Ce3B2N4 in Immm was studied in r²SCAN, where its Ce 5d projected DOS at the Fermi level (states/eV per Ce atom) equals 0.17, its Ce 4f projected DOS at the Fermi level (states/eV per Ce atom) equals 1.55, its B 2p projected DOS at the Fermi level (states/eV per B atom) equals 0.14 and its N 2p projected DOS at the Fermi level (states/eV per N atom) equals 0.038. Within r2SCAN with spin–orbit coupling, Co8VY3 in R3m is found to have a m_orb(V) for M ∥ c of -0.039 Bohr magnetons and an orbital moment of V for a-axis magnetisation of -0.020 Bohr magnetons. Within HSEsol, HfPt2 in I4/mmm is found to have a lowest q = 0 optical phonon frequency ν_opt (minus sign if imaginary) of 93.74 cm⁻¹. Negative charge carriers (e⁻) in PbAgSm in P6_3mc was studied in HSE06, where its S at carrier concentration 1e+18 cm⁻³ and T = 300 K equals -14 uV/K, its S at carrier concentration 1e+19 cm⁻³ and T = 300 K equals -14 uV/K, its S at carrier concentration 1e+20 cm⁻³ and T = 300 K equals -15 uV/K and its S at carrier concentration 1e+21 cm⁻³ and T = 300 K equals -15 uV/K. Hf2Mn2Al in P4/mbm was studied in r²SCAN, where its magnitude of the spin contribution to the hafnium magnetic moment in the presence of SOC equals 0.26 Bohr magnetons, its magnitude of the spin contribution to the manganese magnetic moment in the presence of SOC equals 3.07 Bohr magnetons and its net spin moment with SOC equals 5.19 μB per formula unit. Within r²SCAN, AuRu3Sc4 in P4/mmm is found to have a Drude plasma frequency of 4.37 eV, a vF,rms of 5.67 ×10⁵ m/s, a resistivity–mean free path product (ρλ) of 15.7 ×10⁻¹⁶ Ω m², a plasma frequency along the direction where it is lowest of 4.20 eV, a maximum plasma energy ħω_p of 4.69 eV and a figure of merit ρλ along the optimal transport axis of 14.2 ×10⁻¹⁶ Ω m². NiSi2 on N-terminated diamond(001) was studied in r²SCAN, where its energy per unit interface area equals 2.88 J m⁻². An oxygen vacancy defect (Vac_O) in AlIn3O6 in R-3 (site 18f at 0.02 0.2 0.4) was studied in HSE06 (remark: further charges may be stable), where its (2+/0) level relative to the valence band maximum equals 2.73 eV and its (2+/0) level's depth below the conduction band minimum equals 0.61 eV. Within r²SCAN, Au6PdHf in C2/m is found to have a density of states at the Fermi level of 0.41 per eV per atom. SnGaHf4C2 in P-6m2 was studied in r²SCAN, where its ⟨q_Bader⟩(Hf) equals 1.66 e, its ⟨q_Bader⟩(Ga) equals -1.11 e, its ⟨q_Bader⟩(Sn) equals -0.98 e and its ⟨q_Bader⟩(C) equals -2.27 e. A neutral Bi vacancy in Aurivillius-phase SrBi2Ta2O9 in Cmc21 (Bi-rich) was studied in r²SCAN, where its formation energy before relaxation equals 9.09 eV and its change in total magnetic moment equals 1 Bohr magnetons. CoMn4O8 in C2/m was studied in r2SCAN+U, where its cobalt phonon band centre equals 334 cm⁻¹, its manganese phonon band centre equals 285 cm⁻¹ and its oxygen phonon band centre equals 472 cm⁻¹. Ba3Ge2As4 in C2/c was studied in r2SCAN+rVV10, where its electron band mass equals 0.47 m_0. Zr on Y's site in YWN3 in P21/m (in equilibrium with the phases into which the crystal would decompose) was studied in r2SCAN with HSE06 band edges, where its defect formation energy of the +1 charge state for EF at the valence band edge equals -0.81 eV and its defect formation energy of the 0 charge state for EF at the valence band edge equals 1.55 eV. As measured, MgNa4Si2Se6 (C2) has a band gap of 2.85 eV (monoclinic). MgNa4Si2Se6 in C2 was studied in HSE06, where its calculated band gap Eg equals 3.8 eV. Measurements on SiO2 (amorphous) find a static permittivity of 3.78 (298 K). Within r²SCAN, beta-cristobalite SiO2 in I-42d is found to have a low-frequency dielectric constant of 4. amorphous Se62As26Ge6In6 was studied in r2SCAN with HSE06's shift (remark: a learned potential made the glass), where its refractive index at 1550 nm equals 2.795. Within r2SCAN+U, Rb2KFeF6 in Fm-3m is found to have an E_VBM − E_VBM(opposite spin) of 1.02 eV and a conduction band edge splitting ΔEc between spin channels of 2.33 eV. Rh6CoV2 in Fmmm was studied in r²SCAN, where its magnitude of CQ(Co) equals 30.4 MHz and its highest NQR transition frequency for Co equals 6.19 MHz. CrMnF7 in P2_1/c was studied in r2SCAN+U+rVV10, where its volume equals 11 Å^3/atom. Within r²SCAN, Cs8N22O2 in Pmm2 is found to have a bulk modulus of 18 GPa. Be2Si2As3P in C2 was studied in r²SCAN, where its shear modulus G equals 67 GPa and its Young modulus equals 160 GPa. Within r2SCAN+U shifted to the HSE06 gap, UFeO4 in Pca2_1 is found to have a calculated blueshift of the absorption onset from the bandgap of 0.03 eV, a direct absorption onset at α = 10 μm⁻¹ of 2.74 eV, an optical absorption coefficient for vertical transitions at a wavelength of 589 nm of 6.4 per μm and an ideal solar conversion efficiency of a 0.5 micron thick PV cell without phonon-assisted absorption of 29.6 %. Na3AsS3 in P2_13 was studied in HSE06, where its electronic dielectric constant equals 4.05, its index of refraction equals 2.01, its birefringence equals 0.000, its sub-bandgap reflectance equals 0.113 and its electronic polarizability equals 18.7 Å³ per formula unit.